| crystal | symmetry | functional | result |
|---|---|---|---|
| Mo3W2Nb | Cmm2 | PET-MAD-S 1.6 (machine-learned potential) | unit cell volume 194.4 Å³; number of formula units Z 2 |
| ZnZrO3 (zinc zirconate) | R-3 | rigid-ion Morse (force field) | volume of the unit cell (hexagonal axes, 30 atoms) 351.7 Å³ |